Calculated properties

tetragonal SnCa₆GeO₂ (P4/mmm) (1 + 1 superlattice) was studied in SOGGA, where its V/N equals 21 A^3/atom. Within r2SCAN+rVV10, Al(111) deposited on MoSi₂(001) (molybdenum disilicide type) is found to have an interfacial cleavage energy of 2.37 J/m^2, an interfacial work of adhesion (bounded above by 2γ of the metal) of 2.06 J/m^2, a Young contact angle θY of 0 deg and an equilibrium interface separation deq of 2.12 angstrom. orthorhombic PtNiMoTa (Pmmm) was studied in r2SCAN, where its formation energy equals -0.3 eV atom⁻¹. HgCrNpO6 (C2/c) was studied in HSE06, where its calculated Eg (direct) equals 2.10 eV. Pt2Pd8MgInGe2 (I4/mmm) (+2.4% biaxial strain in the (001) plane) was studied in PBEsol, where its V/N equals 16 A^3/atom. monoclinic Nb₂Te₂S (P2₁/m) was studied in Eliashberg theory (on r2SCAN's linear response, with PBEsol's spin-orbit correction), where its γ (r2SCAN, with SOC correction if any) equals 7.17 mJ/(mol K²), its anisotropic Eliashberg Tc (r2SCAN, with any spin-orbit correction) equals 3.2 K, its electron-phonon mass enhancement parameter λ at the r2SCAN level, after any spin-orbit coupling correction equals 0.64, its r2SCAN superconducting transition temperature from isotropic Eliashberg theory including any spin-orbit correction equals 2.6 K, its clean-limit London penetration depth (r2SCAN, with any spin-orbit correction) equals 139 nm and its clean-limit coherence length (r2SCAN, with any SOC correction) equals 91 nm. Within r2SCAN, hexagonal Ag₂Mg₃Ca (P6/mmm) is found to have a L* (CIELAB colour) of 90, a colour parameter a* of -2, a b* of 4 and a CIELAB chroma C* of 4. A vacant K site (Va_K) in monoclinic K₄B₁₀O₁₉H₄ (C2/c) (site 8f at 0.22 0.39 0.35, in the growth that favours it most) was studied in r2SCAN with HSE06 band edges (remark: further charges may be stable), where its formation energy (EF = Eg/2) equals 0.13 eV.